DFT results

## Sc<sub>5</sub>Ni<sub>4</sub>Ga (P4/mmm)
r2SCAN meta-GGA results
cell volume V: 162.0 Å³
number of formula units Z: 1

## TiCoIn (P-62m)
r2SCAN meta-GGA results
cell volume V (Z = 3): 141.8 Å³